| compound | symmetry | method | remark | net moment [μB/formula unit] |
|---|---|---|---|---|
| YFe10Ge2 | I4/mmm | r2SCAN | - | 26.50 |
| CaV4O10 | Pmm2, orthorhombic | r2SCAN+U | - | 0.00 |
| Zr2O3Se | P2_1, monoclinic | r2SCAN | - | 0.00 |
| AlTi3O8 | Pmmn | HSE06 | the magnetic order is undecided | 1.00 |
| orthorhombic InS | - | HSEsol | - | 0.00 |
| FeRh3Ni3 | I4mm, tetragonal | PBEsol | another spin order may be lower | 4.21 |
| brannerite-type CdV2O6 | - | r2SCAN | - | 0.00 |
| Y2Sc3O7 | C2/m, monoclinic | r2SCAN | - | 0.00 |